Calculated properties

Formula, Symmetry, Functional, Unit cell volume (Z = 2) [Å³], Volume per atom [Å³]
Sc₃Co₄Si₄, "Immm, #71", PBEsol, 301.0, 13.68